First-principles data

BaRh2Zn2 (space group I4/mmm) was studied in DFT (r2SCAN), where its 450 nm reflectance equals 49 %, its 550 nm reflectance equals 49 %, its 633 nm reflectance equals 48 % and its 650 nm reflectance equals 47 %.